First-principles data

rhombohedral BaTiO3 [R3m] / r2SCAN meta-GGA / second-order elastic constant C11: 261 GPa / second-order elastic constant C12: 72.8 GPa / second-order elastic constant C13: 33.4 GPa / second-order elastic constant C33: 241 GPa / second-order elastic constant C44: 40.6 GPa / second-order elastic constant C14: -45.7 GPa
BaCa2Bi2O7 [No. 139] / r2SCAN meta-GGA / second-order elastic constant C11: 169 GPa / second-order elastic constant C12: 118 GPa / second-order elastic constant C13: 65.4 GPa / second-order elastic constant C33: 167 GPa / second-order elastic constant C44: 42.2 GPa / second-order elastic constant C66: 56.7 GPa
Sc6SbSe3 [No. 11] / r2SCAN meta-GGA / second-order elastic constant C46: 1.6 GPa
Hf6CoGe2 [No. 189] / r2SCAN meta-GGA / second-order elastic constant C11: 227 GPa / second-order elastic constant C12: 84.5 GPa / second-order elastic constant C13: 113 GPa / second-order elastic constant C33: 177 GPa / second-order elastic constant C44: 96.4 GPa
MgZr2Rh3 [P4/mmm] / r2SCAN meta-GGA / second-order elastic constant C11: 184 GPa / second-order elastic constant C12: 172 GPa / second-order elastic constant C13: 92.7 GPa / second-order elastic constant C33: 230 GPa / second-order elastic constant C44: 50.1 GPa / second-order elastic constant C66: 70.4 GPa
CaRuGe2 [No. 11] / r2SCAN meta-GGA / second-order elastic constant C46: -6.2 GPa
YRu2B2 [No. 70] / r2SCAN meta-GGA / second-order elastic constant C44: 45.9 GPa / second-order elastic constant C55: 39.5 GPa / second-order elastic constant C66: 98.3 GPa
C4H4ILiO5 [No. 14] / r2SCAN+rVV10 / second-order elastic constant C11: 24.2 GPa / second-order elastic constant C12: 13.0 GPa / second-order elastic constant C13: 16.2 GPa / second-order elastic constant C22: 22.2 GPa / second-order elastic constant C23: 2.1 GPa / second-order elastic constant C33: 72.6 GPa
CaSnS3 [Pnma] / r2SCAN meta-GGA / second-order elastic constant C44: 29.7 GPa / second-order elastic constant C55: 25.5 GPa / second-order elastic constant C66: 41.7 GPa
Ca3ZnGe5O14 [No. 150] / r2SCAN meta-GGA / second-order elastic constant C11: 136 GPa / second-order elastic constant C12: 79.2 GPa / second-order elastic constant C13: 75.9 GPa / second-order elastic constant C33: 220 GPa / second-order elastic constant C44: 38.7 GPa / second-order elastic constant C14: 7.0 GPa
CoIr3 [C2/m] / r2SCAN meta-GGA / second-order elastic constant C11: 645 GPa / second-order elastic constant C12: 134 GPa / second-order elastic constant C13: 176 GPa / second-order elastic constant C22: 648 GPa / second-order elastic constant C23: 198 GPa / second-order elastic constant C33: 574 GPa
Y3TiGa12 [P4/mmm] / r2SCAN meta-GGA / second-order elastic constant C11: 137 GPa / second-order elastic constant C12: 50.5 GPa / second-order elastic constant C13: 50.1 GPa / second-order elastic constant C33: 129 GPa / second-order elastic constant C44: 37.5 GPa / second-order elastic constant C66: 34.4 GPa
(NH4)2Cu3(PO3F)4 [No. 14] / r2SCAN+rVV10 / second-order elastic constant C46: -1.3 GPa
Cu2AuZn2 [C2/m] / r2SCAN meta-GGA / second-order elastic constant C11: 195 GPa / second-order elastic constant C12: 133 GPa / second-order elastic constant C13: 103 GPa / second-order elastic constant C22: 163 GPa / second-order elastic constant C23: 128 GPa / second-order elastic constant C33: 169 GPa
NbOBr2 [No. 5] / r2SCAN+rVV10 / second-order elastic constant C44: 23.4 GPa / second-order elastic constant C55: 18.4 GPa / second-order elastic constant C66: 12.8 GPa / second-order elastic constant C15: -4.0 GPa / second-order elastic constant C25: -0.8 GPa / second-order elastic constant C35: -15.5 GPa
Cu2Te2O5Br2 [No. 81] / r2SCAN meta-GGA / second-order elastic constant C16: 6.3 GPa
MoPt6Au [No. 123] / r2SCAN meta-GGA / second-order elastic constant C11: 338 GPa / second-order elastic constant C12: 218 GPa / second-order elastic constant C13: 214 GPa / second-order elastic constant C33: 323 GPa / second-order elastic constant C44: 93.1 GPa / second-order elastic constant C66: 95.8 GPa
C4H12F3FeN2O4S [P-1] / r2SCAN+rVV10 / second-order elastic constant C11: 77.9 GPa / second-order elastic constant C12: 15.3 GPa / second-order elastic constant C13: 20.2 GPa / second-order elastic constant C22: 40.1 GPa / second-order elastic constant C23: 17.3 GPa / second-order elastic constant C33: 61.3 GPa
PdCu8 [No. 139] / r2SCAN meta-GGA / second-order elastic constant C11: 262 GPa / second-order elastic constant C12: 92.7 GPa / second-order elastic constant C13: 147 GPa / second-order elastic constant C33: 206 GPa / second-order elastic constant C44: 93.4 GPa / second-order elastic constant C66: 30.8 GPa
Y2Au4InGa3 [No. 115] / r2SCAN meta-GGA / second-order elastic constant C11: 128 GPa / second-order elastic constant C12: 81.1 GPa / second-order elastic constant C13: 94.5 GPa / second-order elastic constant C33: 152 GPa / second-order elastic constant C44: 32.1 GPa / second-order elastic constant C66: 30.6 GPa
CuGaTeS [No. 9] / r2SCAN meta-GGA / second-order elastic constant C46: -0.6 GPa
C3H13CaO11P [No. 4] / r2SCAN+rVV10 / second-order elastic constant C44: 18.9 GPa / second-order elastic constant C55: 10.6 GPa / second-order elastic constant C66: 18.0 GPa / second-order elastic constant C15: 2.6 GPa / second-order elastic constant C25: -3.2 GPa / second-order elastic constant C35: 1.4 GPa
Ca8Zn2Ga [C2/m] / r2SCAN meta-GGA / second-order elastic constant C46: 2.7 GPa
InCrS3 [Cmc21] / r2SCAN+rVV10 / second-order elastic constant C44: 6.8 GPa / second-order elastic constant C55: 39.1 GPa / second-order elastic constant C66: 20.4 GPa